Computed values

## B7 Ir6 Ta7 (space group P-6, no. 174)
PBE results
unit cell volume (20 atoms): 250.2 Å³

## As2 Ba1 Cd2 (space group Pnma, no. 62)
PBE results
unit cell volume (Z = 4): 559.8 Å³

## Cd1 Hg3 Te4 (space group I-42m, no. 121)
HISS+SOC results
volume of the conventional unit cell: 548.9 Å³
number of formula units Z: 2

## B2 Hf1 Ti1 (space group Pmn2<sub>1</sub>, no. 31)
r2SCAN results
volume of the unit cell: 94.30 Å³
number of formula units Z: 2
volume per atom: 11.79 Å³

## La1 Ni2 Th2 (space group R-3m, no. 166)
r2SCAN results
cell volume V (hexagonal axes): 401.8 Å³
number of formula units Z: 3
volume per atom: 26.79 Å³

## Nb<sub>2</sub>CSn MAX phase
LDA results
conventional cell volume (Z = 2): 122.3 Å³

## double perovskite Cs<sub>2</sub>BiCuCl<sub>6</sub>
r²SCAN+rVV10 results
unit cell volume (40 atoms): 1128 Å³

## Bi1 O4 Sc1 (space group Cmmm, no. 65)
HSE06 results
unit-cell volume: 152.9 Å³
number of formula units Z: 2